First-principles data

TiVPd2Si4 in P4/mmm | PET-MAD-S 1.6 (machine-learned potential) | unit cell volume (Z = 1): 107.7 Å³
ZrZnAl2 in P4/mmm | GGA-PBEsol | unit cell volume: 65.82 Å³ | number of formula units Z: 1 | volume per atom: 16.45 Å³
SrAlB2O6 in R-3 | MACE-MPA-0 (machine-learned potential) | unit cell volume (hexagonal axes): 344.0 Å³ | number of formula units Z: 3
HfWO5 in Pm | PET-OMAD-S (machine-learned potential) | unit cell volume (7 atoms): 95.34 Å³ | volume per atom: 13.62 Å³
BaCa3Au6Cu2 in R3m | GGA-PBEsol | unit cell volume (hexagonal axes): 732.3 Å³ | number of formula units Z: 3
Al5AgS8 in F-43m | GGA-PBEsol | unit cell volume (56 atoms): 1022 Å³
NbMo in Pm-3m | PET-MAD-S 1.6 (machine-learned potential) | unit cell volume (Z = 1): 33.71 Å³
La2Mg2In3 in Cmcm | r²SCAN | unit cell volume (28 atoms): 786.8 Å³ | volume per atom: 28.10 Å³
AlSnO(BO3) in Pnma | HSE | unit cell volume (Z = 4): 319.2 Å³
WNiAl2 in Fm-3m | MACE-MPA-0 (machine-learned potential) | unit cell volume (Z = 4): 215.7 Å³
Ba2SrCdTe4 in P2/m | r²SCAN | unit cell volume: 306.9 Å³ | number of formula units Z: 1
Mo4AlCrN6 in R3 | GGA-PBEsol | unit cell volume (hexagonal axes): 335.4 Å³ | number of formula units Z: 3
Pb4ZnSe4Te in P3m1 | GGA-PBEsol | unit cell volume: 288.8 Å³ | number of atoms in the cell: 10 | volume per atom: 28.88 Å³
CsCl-type PrZn | GGA-PBE | unit cell volume (Z = 1): 51.32 Å³ | volume per atom: 25.66 Å³
β-HgS in F-43m | r²SCAN | unit cell volume (Z = 4): 209.4 Å³
K2AuCoO4 in Amm2 | SevenNet-0+D3(BJ) (machine-learned potential) | unit cell volume (Z = 2): 300.2 Å³